We ran r2SCAN meta-GGA on Pd6PtAu2Hg9 (#65) and found that its density is 15.59 g/cm³ and its states at Fermi level is 0.399 per eV per atom.
In the lab, SrFeO3 (Pm-3m) shows a density of 5.488 g/cm³ (perovskite, from unit-cell volume). We ran r2SCAN meta-GGA on perovskite strontium ferrate(IV) and found that its density is 5.66 g/cm³, its energy above competing phases is -16 meV/atom, its cohesive energy is 5.28 eV/atom and its states at Fermi level is 0.17 per eV per atom.